Compound	Space group	Functional	Remark	ΔH_mix relative to Ba₃Sc₂ZrO₉ (P-3m1) and Ba₃Sc₂ZrS₉ (P-3m1) [meV atom⁻¹]
Ba₃Sc₂ZrS₅O₄	P1	r2SCAN	doubtful: the cell and its end members may not have kept one structure	-120.4